DFT results

monoclinic gallium(II) telluride, holes by HSE06+SOC => Seebeck coefficient at 300 K (doping 1e+18 per cm³) 468 μV/K, Seebeck coefficient at 300 K (doping 1e+19 per cm³) 277 μV/K, Seebeck coefficient at 300 K (doping 1e+20 per cm³) 114 μV/K, Seebeck coefficient at 300 K (doping 1e+21 per cm³) 22 μV/K
orthorhombic Cu2HgSnS4 (space group Pmn21, No. 31), negative charge carriers (e⁻) by r²SCAN+SOC (remark: The undoped crystal's own electrons and holes change the coefficient by 10 μV/K or more up to 10¹⁸ per cm³ at 300 K, up to 10¹⁹ at 600 K and up to 10¹⁹ at 900 K, and the second set's often at heavier doping and lower temperature too. Those values hang on the gap, and on giving electrons and holes the same relaxation time. r2SCAN usually makes a gap too narrow. HSE06 gives these bands a gap of 0.74 eV) => Seebeck coefficient at 300 K (doping 1e+18 per cm³) -90 μV/K, Seebeck coefficient at 300 K (doping 1e+19 per cm³) -59 μV/K
orthorhombic CaPtO3 (space group Cmcm, No. 63), holes by HSE06+SOC => Seebeck coefficient at 300 K (doping 1e+18 per cm³) 752 μV/K, Seebeck coefficient at 300 K (doping 1e+19 per cm³) 554 μV/K, Seebeck coefficient at 300 K (doping 1e+20 per cm³) 358 μV/K, Seebeck coefficient at 300 K (doping 1e+21 per cm³) 173 μV/K
hexagonal silicon pyrophosphate (space group P63/m, No. 176), holes by HSE06+SOC => Seebeck coefficient at 300 K (doping 1e+18 per cm³) 717 μV/K, Seebeck coefficient at 300 K (doping 1e+19 per cm³) 519 μV/K, Seebeck coefficient at 300 K (doping 1e+20 per cm³) 325 μV/K, Seebeck coefficient at 300 K (doping 1e+21 per cm³) 154 μV/K
rhombohedral AgScSeS (space group R3m, No. 160), holes by r²SCAN+SOC => Seebeck coefficient at 300 K (doping 1e+18 per cm³) 398 μV/K, Seebeck coefficient at 300 K (doping 1e+19 per cm³) 210 μV/K, Seebeck coefficient at 300 K (doping 1e+20 per cm³) 83 μV/K, Seebeck coefficient at 300 K (doping 1e+21 per cm³) 49 μV/K
ferroelectric orthorhombic hafnia, holes by HSE06+SOC => Seebeck coefficient at 300 K (doping 1e+18 per cm³) 630 μV/K, Seebeck coefficient at 300 K (doping 1e+19 per cm³) 433 μV/K, Seebeck coefficient at 300 K (doping 1e+20 per cm³) 247 μV/K, Seebeck coefficient at 300 K (doping 1e+21 per cm³) 112 μV/K
weberite-type Na2Te2O7, negative charge carriers (e⁻) by HSE06+SOC => Seebeck coefficient at 300 K (doping 1e+18 per cm³) -389 μV/K, Seebeck coefficient at 300 K (doping 1e+19 per cm³) -200 μV/K, Seebeck coefficient at 300 K (doping 1e+20 per cm³) -62 μV/K
AgInGeTe4 (space group I-4), holes by HSE06+SOC => Seebeck coefficient at 300 K (doping 1e+18 per cm³) 409 μV/K, Seebeck coefficient at 300 K (doping 1e+19 per cm³) 233 μV/K, Seebeck coefficient at 300 K (doping 1e+20 per cm³) 103 μV/K, Seebeck coefficient at 300 K (doping 1e+21 per cm³) 33 μV/K
monoclinic BiTeO4 (space group C2, No. 5), negative charge carriers (e⁻) by HSE06+SOC => Seebeck coefficient at 300 K (doping 1e+18 per cm³) -491 μV/K, Seebeck coefficient at 300 K (doping 1e+19 per cm³) -297 μV/K, Seebeck coefficient at 300 K (doping 1e+20 per cm³) -134 μV/K, Seebeck coefficient at 300 K (doping 1e+21 per cm³) -64 μV/K
tetragonal CsAuCl3 perovskite, negative charge carriers (e⁻) by r²SCAN+SOC (remark: The undoped crystal's own electrons and holes change the coefficient by 10 μV/K or more up to 10¹⁸ per cm³ at 600 K and up to 10¹⁹ at 900 K, and the second set's often at heavier doping and lower temperature too. Those values hang on the gap, and on giving electrons and holes the same relaxation time. r2SCAN usually makes a gap too narrow. HSE06 gives these bands a gap of 0.94 eV) => Seebeck coefficient at 300 K (doping 1e+18 per cm³) -518 μV/K, Seebeck coefficient at 300 K (doping 1e+19 per cm³) -320 μV/K, Seebeck coefficient at 300 K (doping 1e+20 per cm³) -127 μV/K, Seebeck coefficient at 300 K (doping 1e+21 per cm³) -18 μV/K
cubic Cd3ZnS4 (space group P-43m, No. 215), negative charge carriers (e⁻) by r²SCAN+SOC => Seebeck coefficient at 300 K (doping 1e+18 per cm³) -266 μV/K, Seebeck coefficient at 300 K (doping 1e+19 per cm³) -102 μV/K, Seebeck coefficient at 300 K (doping 1e+20 per cm³) -27 μV/K
CaIrIn4 (space group Pmma), electrons by HSE06+SOC => Seebeck coefficient at 300 K (doping 1e+18 per cm³) 1 μV/K, Seebeck coefficient at 300 K (doping 1e+19 per cm³) 1 μV/K, Seebeck coefficient at 300 K (doping 1e+20 per cm³) 1 μV/K, Seebeck coefficient at 300 K (doping 1e+21 per cm³) 3 μV/K
tetragonal LiBa4CuO4(CO3)2 (space group I-42m, No. 121), negative charge carriers (e⁻) by r²SCAN+SOC => Seebeck coefficient at 300 K (doping 1e+18 per cm³) -627 μV/K, Seebeck coefficient at 300 K (doping 1e+19 per cm³) -429 μV/K, Seebeck coefficient at 300 K (doping 1e+20 per cm³) -231 μV/K, Seebeck coefficient at 300 K (doping 1e+21 per cm³) -54 μV/K
orthorhombic Rb2PtAs2 (space group Cmcm, No. 63), holes by r²SCAN+SOC (remark: The undoped crystal's own electrons and holes change the coefficient by 10 μV/K or more up to 10¹⁹ per cm³ at 600 K and up to 10²⁰ at 900 K, and the second set's often at heavier doping and lower temperature too. Those values, of which some even have their sign reversed, hang on the gap, and on giving electrons and holes the same relaxation time. r2SCAN usually makes a gap too narrow) => Seebeck coefficient at 300 K (doping 1e+18 per cm³) 649 μV/K, Seebeck coefficient at 300 K (doping 1e+19 per cm³) 451 μV/K, Seebeck coefficient at 300 K (doping 1e+20 per cm³) 250 μV/K, Seebeck coefficient at 300 K (doping 1e+21 per cm³) 38 μV/K
CsMgAsO4·6H2O (space group F-43m), electrons by HSE06+SOC => Seebeck coefficient at 300 K (doping 1e+18 per cm³) -404 μV/K, Seebeck coefficient at 300 K (doping 1e+19 per cm³) -213 μV/K, Seebeck coefficient at 300 K (doping 1e+20 per cm³) -69 μV/K
molybdomenite (lead selenite), negative charge carriers (e⁻) by r²SCAN+SOC => Seebeck coefficient at 300 K (doping 1e+18 per cm³) -458 μV/K, Seebeck coefficient at 300 K (doping 1e+19 per cm³) -264 μV/K, Seebeck coefficient at 300 K (doping 1e+20 per cm³) -100 μV/K, Seebeck coefficient at 300 K (doping 1e+21 per cm³) -38 μV/K